- tetragonal silver metaborate in I-42d, No. 122: DFT (r2SCAN) (remark: doubtful) hole mass (harmonic mean over directions) 2.294 m_e
- rhombohedral FeGaLa₂O₆ in R-3, No. 148: DFT (LDA) (remark: not the ground state; doubtful) hole mass (harmonic mean over directions) 1.082 m_e
- monoclinic InK₂TlCl₄ in P2/m, No. 10: DFT (r2SCAN) (remark: doubtful) hole mass (harmonic mean over directions) 3.031 m_e
- tetragonal AgBaAsS₄ in I-4, No. 82: DFT (PBEsol) (remark: doubtful: it relaxed to a cell whose proportions differ from the given one's by over 8%) hole mass (harmonic mean over directions) 1.270 m_e
- trigonal ZnCdSi₂O₆ in P3m1, No. 156: mBJ hole mass (harmonic mean over directions) 1.613 m_e, median energy of the optical transitions 11.63 eV
- orthorhombic ZrAl₄GeO₁₀ in Amm2, No. 38: DFT (r2SCAN) hole mass (harmonic mean over directions) 1.370 m_e
- cubic SnTiCa₂O₆ in Fm-3m, No. 225: DFT (PBEsol) (remark: doubtful) hole mass (harmonic mean over directions) 1.089 m_e
- rhombohedral SnGa₂ZnO₆ in R3, No. 146, +3% uniaxial strain along [11-20]: DFT (LDA) (remark: doubtful) hole mass (harmonic mean over directions) 1.985 m_e
- CsSnF3 in R3c: DFT (PBEsol) hole mass (harmonic mean over directions) 1.126 m_e
- cubic MoLiNa₂F₆ in Fm-3m, No. 225: LDA (VWN) (remark: doubtful) hole mass (harmonic mean over directions) 5.680 m_e
- monoclinic LiH₃O₂ in C2/m, No. 12, -0.75% biaxial strain in the (001) plane: r2SCAN-L hole mass (harmonic mean over directions) 3.461 m_e
- rhombohedral Ba₂BN₂H in R-3m, No. 166: DFT (LDA) hole mass (harmonic mean over directions) 0.941 m_e
- Mg2Cd2STe3 in Cm: DFT (PBEsol) hole mass (harmonic mean over directions) 0.311 m_e, shear modulus (Hill average) 13.62 GPa, Young's modulus (Hill average) 36.87 GPa, Poisson's ratio (Hill average) 0.353, longitudinal speed of sound in a polycrystal 3.605 km/s
- C5H8Te3 in C2/c: DFT (LDA) hole mass (harmonic mean over directions) 1.405 m_e
- trigonal ZnMg₅Se₃Te₃ in P3m1, No. 156, -1.5% biaxial strain in the (11-20) plane: HLE17 hole mass (harmonic mean over directions) 0.586 m_e
- Al2Si2AsP in Cm: AM05 hole mass (harmonic mean over directions) 0.267 m_e, energy of mixing from AlSiP and AlSiAs in the P3m1 structure 1.318 meV/atom
- monoclinic Zn₂Pb₃S₅ in C2/m, No. 12: r2SCAN+rVV10 hole mass (harmonic mean over directions) 0.329 m_e
- orthorhombic SnPb₄Te₅ in Immm, No. 71: DFT (r2SCAN) (remark: doubtful) hole mass (harmonic mean over directions) 0.097 m_e
- rhombohedral Li₂TeI₆ in R-3, No. 148: TASK hole mass (harmonic mean over directions) 1.703 m_e
- triclinic AgCu₃Ge₂S₄Te₂ in P1, No. 1: r2SCAN+D3(BJ) hole mass (harmonic mean over directions) 0.252 m_e, energy of mixing from Ag2GeS2Te and Cu2GeS2Te in the Imm2 structure 3.751 meV/atom
- monoclinic Pd₃Ti₂ZrGeSi₂ in Cm, No. 8: DFT (PBEsol) hole mass (harmonic mean over directions) 0.795 m_e, median energy of the optical transitions 2.525 eV, energy of mixing from Ti3Pd3GeSi2 and Zr3Pd3GeSi2 in the Imm2 structure 10.88 meV/atom
- orthorhombic carbon dioxide in Pbcn, No. 60, at 1.5 GPa: r2SCAN-L (remark: doubtful) hole mass (harmonic mean over directions) 3.017 m_e
- trigonal BiSb₃Te₄I₄ in P3m1, No. 156: DFT (LDA) hole mass (harmonic mean over directions) 0.509 m_e, shear modulus (Hill average) 15.60 GPa, Young's modulus (Hill average) 39.26 GPa, elastic constant C11 58.41 GPa, elastic constant C12 16.81 GPa, elastic constant C13 16.42 GPa
- trigonal Bi₂SrO₆ in P-31m, No. 162: MS-PBEl hole mass (harmonic mean over directions) 4.317 m_e
- Cs5AuO2S in P4/mmm: DFT (LDA) (remark: doubtful) hole mass (harmonic mean over directions) 1.618 m_e
- rhombohedral lutetium(III) selenide in R-3, No. 148: DFT (PBEsol) hole mass (harmonic mean over directions) 0.343 m_e
- IrC6N6H3 in P-31m: revTPSS hole mass (harmonic mean over directions) 2.614 m_e
- monoclinic Pb₂VCl₆ in C2/m, No. 12: rVV10 hole mass (harmonic mean over directions) 2.200 m_e, shear modulus (Hill average) 12.74 GPa, Young's modulus (Hill average) 33.31 GPa, largest spin moment on one atom 2.536 μB, Poisson's ratio (Hill average) 0.307
- triclinic Al₄SeS₃ in P1, No. 1, on the lattice of Ga4SeS3: r2SCAN+D3(BJ) hole mass (harmonic mean over directions) 0.531 m_e
- SiN2 in Pa-3, +2.4% uniaxial strain along [001]: DFT (r2SCAN) hole mass (harmonic mean over directions) 0.702 m_e, energy relative to the unstrained cell 8.597 meV/atom, uniaxial stress, positive in tension 15.67 GPa
- rhombohedral potassium hexafluorophosphate in R-3, No. 148, +5.4% shear strain between [0001] and [11-20]: DFT (PBEsol) hole mass (harmonic mean over directions) 4.777 m_e, energy relative to the unstrained cell 0.887 meV/atom, shear stress 0.389 GPa
- MgZnSe2 in P3m1, +1.5% uniaxial strain along [0001]: vdW-DF-C09 hole mass (harmonic mean over directions) 0.399 m_e